Q: What does r2SCAN+rVV10 give for Cu2U3O8(CO3)2(OH)2·4H2O (P-1)?
A: The E above hull is 4 meV per atom, the cohesive energy of the solid is 5.11 eV/atom, the density ρ is 4.84 g/cc and the formation enthalpy with spin-orbit coupling is -1.826 eV/atom.
In experiments on Cu2U3O8(CO3)2(OH)2·4H2O (P-1), the density is 4.71 g/cm³ (roubaultite, calculated from unit cell, X-ray).

Task: estimate the HSE06 with spin–orbit coupling result for hole-type charge carriers in Ba3HfSn2O9 (P-3m1).
Answer: maximum PF/τ at room temperature 32 ×10¹⁰ W/(m K² s), maximum PF/τ at 600 K 51 ×10¹⁰ W/(m K² s) and maximum PF/τ at 900 K 61 ×10¹⁰ W/(m K² s)

Q: What does r2SCAN meta-GGA give for the (001) surface plane of Ca3WN3 (Cmcm)?
A: The electron work function is 2.65 eV.

Task: estimate the DD-RSH-CAM result for a S monovacancy in Mg2HgS3 (Fdd2) (site 16b, x/a = 0.01, y/b = 0.08, z/c = 0.88).
Answer: trap level Et − Ev (+2/0) 2.03 eV, trap depth Ec − Et (+2/0) 1.46 eV, trap level Et − Ev (0/-2) 3.24 eV and trap depth Ec − Et (0/-2) 0.24 eV

Q: What does r2SCAN+rVV10 give for Ba2GaBi3 (Pmm2)?
A: The CIELAB lightness is 72, the color coordinate a* is -1, the yellowness (b*) is -1 and the CIELAB chroma C* is 1.

Task: estimate the MACE-MPA-0 (machine-learned potential) result for Sc4Ir2Au (R-3m).
Answer: bulk modulus B0 110 GPa

Q: What does HSEsol give for IrRuPt2O8 (Immm) (remark: doubtful: the cells may be in different spin or electronic states, so their differences needn't come from the stated change)?
A: The computed Eg is 0.78 eV.

Task: estimate the DFT (PBEsol) result for BaAg2SiS3Se (Cm).
Answer: ΔEf -0.89 eV/atom

Task: estimate the r2SCAN meta-GGA result for a neutral La monovacancy (next to 4 Al and 4 Mg) in MgLa3Al2 (P-3m1) (supercell size: 48 atoms).
Answer: density of electronic states g(E) within roughly 0.4 eV on either side of the Fermi level 0.737 states/eV per atom

Task: estimate the r2SCAN+U result for Fe2ScMoO6 (R3).
Answer: density ρ 5.25 g/cc and E_hull (compound itself excluded from the hull) 47 meV per atom

Q: What does r2SCAN with spin–orbit coupling give for LiMn2F6 (C2)?
A: The magnetic anisotropy constant K is 0.99 MJ/m³, the magnetic anisotropy ΔE is 0.33 meV per magnetic atom, the μ₀H_K is 2.6 T, the magnetic hardness parameter κ is 1.15, the upper bound on (BH)_max is 187 kJ/m³ and the spin magnetization is 0.97 T.

Task: estimate the r2SCAN meta-GGA result for YScRu2 (Fm-3m).
Answer: unscreened free-electron (Drude) plasma energy 6.36 eV, lowest plasmon excitation energy 11.60 eV, percentage of solar radiation absorbed by an opaque slab 40 %, fraction of daylight transmitted by a 10-nm-thick film 34 % and mean ε2 over 800–2500 nm (interband only, no Drude term) 25